1. HfZrZn2 (Fm-3m): r2SCAN unit-cell volume 287.8 Å³, number of formula units Z 4
2. KClO4 (Pnma): RPBE unit-cell volume 445.4 Å³, number of atoms in the cell 24
3. monoclinic K₃Ag₂AuAs₂ (No. 12): r2SCAN unit-cell volume 440.9 Å³, number of formula units Z 2
4. monoclinic YRuO₄ (No. 13): r2SCAN unit-cell volume (12 atoms) 144.4 Å³, volume per atom 12.03 Å³
5. monoclinic Ir₂Bi₂SeS (No. 4): vdW-DF3-opt1 unit-cell volume 244.6 Å³, number of formula units Z 2
6. CsCl-type RuSi (Pm-3m): revPBE unit-cell volume (2 atoms) 25.67 Å³
7. trigonal Mg₁₄AgIn (No. 156): r2SCAN unit-cell volume (16 atoms) 345.9 Å³
8. triclinic C₂₀H₂₀S₂ (No. 2): HSE06+D3 unit-cell volume 404.6 Å³, number of formula units Z 1